Simulation summary

compound; case; functional; remark; potential step from the dopant (rise of SiO2's bands against Si0.75Ge0.25's) [eV]
interstitial Cu at the SiO2/Si0.75Ge0.25(001) interface; 1.66×10¹⁴ per cm²; HSE; "a nearly equal site gives another shift; includes band bending; an idealized interface; this method failed its lab check"; -0.43